DFT results

## CoAuNa2O4 (Cm, No. 8)
r2SCAN results
unit-cell volume (16 atoms): 221.3 Å³

## Gd2B (R-3m, No. 166)
SOGGA results
unit cell volume (hexagonal axes): 220.0 Å³
number of atoms in the cell: 9

## Nb3Sb3O13 (Cm, No. 8)
HSE06 results
volume of the conventional unit cell: 584.8 Å³
number of atoms in the cell: 38

## WZrSiN (R3m, No. 160)
r2SCAN results
cell volume (hexagonal axes): 171.0 Å³
number of formula units Z: 3

## Mn4BaO9 (Pmmn, No. 59)
PBE+U results
conventional cell volume (Z = 2): 334.3 Å³
volume per atom: 11.94 Å³

## WScO4 (C2/m, No. 12)
r2SCAN results
cell volume V (Z = 4): 276.2 Å³

## OsTa4 (I4/m, No. 87)
r2SCAN results
cell volume V: 170.8 Å³
number of formula units Z: 2

## BiPO4 (Cmcm)
PBEsol results
volume of the unit cell: 320.0 Å³
number of atoms in the cell: 24

## Hf5SiBi3 (P63/mcm, No. 193)
r2SCAN+rVV10 results
unit cell volume: 382.0 Å³
number of formula units Z: 2
volume per atom: 21.22 Å³

## Sr5IrAg (C2/c)
r2SCAN results
unit cell volume (Z = 4): 1237 Å³
volume per atom: 44.19 Å³

## Zn14HgCu (P-6m2, No. 187)
r2SCAN+rVV10 results
conventional cell volume (16 atoms): 226.6 Å³

## Ti2CGe MAX phase (P63/mmc)
PBEsol results
volume of the unit cell (Z = 2): 104.1 Å³

## tetragonal GeS2 (I-42d, No. 122)
PBE results
unit cell volume (Z = 4): 307.5 Å³

## TiMg2O4 (I4/mmm, No. 139)
PBEsol results
cell volume (Z = 2): 154.4 Å³

## CuHf (Pm-3m, No. 221)
PBE results
volume of the conventional unit cell (2 atoms): 33.92 Å³
volume per atom: 16.96 Å³

## GeO (Pca21, No. 29)
r2SCAN+rVV10 results
unit-cell volume (Z = 4): 125.4 Å³
volume per atom: 15.68 Å³